{"formula": "tantalum iridium boride Ta2IrB6", "sg": "P-6m2", "xc": "GGA-PBE", "net moment m per formula unit [Bohr magnetons]": 0.00}
{"formula": "Sr3Co2O5(OH)2·2H2O", "sg": "P1", "xc": "r2SCAN+rVV10", "magnetic moment [μB per formula unit]": 0.00}
{"formula": "Co3Ni", "sg": "Pm-3m", "xc": "DFT-LDA", "total magnetic moment [μB per formula unit]": 5.33}
{"formula": "Hf2Ti2C3H", "sg": "C2/m", "xc": "r2SCAN meta-GGA", "net moment [μB/formula unit]": 0.00}
{"formula": "Sc2Zr3Ir3Cu2Sn2Sb3", "sg": "R3m", "xc": "r2SCANh", "net moment [μB/formula unit]": 0.00}
{"formula": "Ruddlesden-Popper Sr3Mo2O7", "xc": "r2SCAN meta-GGA", "net moment [μB/formula unit]": 0.00}
{"formula": "strontium thorium ruthenium sulfide SrTh13RuS13", "sg": "P4/mmm", "xc": "r2SCAN+rVV10", "net moment m per formula unit [Bohr magnetons]": 0.00}
{"formula": "Ca-Ti-Sn compound CaTi2Sn2", "sg": "P4/nmm", "xc": "SCAN", "remark": "doubtful; another spin order may be lower", "magnetic moment [μB/formula unit]": 4.24}
{"formula": "Co-Ir-Ga compound CoIr2Ga4", "sg": "R-3m", "xc": "r2SCAN meta-GGA", "total magnetic moment [μB/formula unit]": 1.07}
{"formula": "Bi2CdS4", "sg": "C2/m", "xc": "r2SCAN+rVV10", "total magnetic moment per formula unit [μB]": 0.00}
{"formula": "plutonium tungsten nitride PuWN3", "sg": "Ama2", "xc": "r2SCAN meta-GGA", "net moment m per formula unit [Bohr magnetons]": 0.00}
{"formula": "Pt-Fe compound PtFe", "sg": "Pm-3m", "xc": "GGA-PBE", "remark": "not the ground state", "net moment m per formula unit [Bohr magnetons]": 3.45}
{"formula": "Mn-Co compound MnCo3", "sg": "P4/mmm", "xc": "r2SCAN meta-GGA", "net magnetic moment [μB/formula unit]": 8.83}
{"formula": "iron aluminum niobium oxide FeAl7Nb8O32", "sg": "Pm", "xc": "r2SCAN meta-GGA", "magnetic moment [μB per formula unit]": 0.00}
{"formula": "PuZrF6", "sg": "Fm-3m", "xc": "r2SCAN meta-GGA", "magnetic moment [μB per formula unit]": 6.0}
{"formula": "Zr3Mo2VN6", "sg": "P3m1", "xc": "GGA-PBEsol", "total magnetization [μB per formula unit]": 0.30}
{"formula": "chromium vanadium chloride CrVCl4", "sg": "C2/c", "xc": "r2SCAN+U+rVV10", "magnetic moment [μB/formula unit]": 0.00}
{"formula": "thallium tantalum fluoride TlTaF6", "sg": "R-3", "xc": "r2SCAN meta-GGA", "net moment [μB/formula unit]": 0.00}
{"formula": "Sc6MnNi", "sg": "Amm2", "xc": "r2SCAN meta-GGA", "remark": "the magnetic order is undecided", "magnetic moment [μB/formula unit]": 0.00}
{"formula": "NpIr2Si2", "sg": "P4/nmm", "xc": "HSE06 hybrid DFT", "remark": "not the ground state", "magnetic moment [μB/formula unit]": 3.89}
{"formula": "Mn-Fe-Pt-Ni compound MnFePtNi5", "sg": "Amm2", "xc": "DFT-LDA", "remark": "another spin order may be lower", "total magnetic moment per formula unit [μB]": 9.35}
{"formula": "SrCoO2", "sg": "Fdd2", "xc": "r2SCAN+U", "net moment per formula unit [μB]": 0.00}
{"formula": "LiTlCu2S2", "sg": "P4/nmm", "xc": "r2SCAN meta-GGA", "total magnetic moment per formula unit [μB]": 0.00}
{"formula": "Li3V5O8", "sg": "R-3m", "xc": "r2SCAN meta-GGA", "remark": "the magnetic order is undecided", "magnetic moment [μB per formula unit]": 1.57}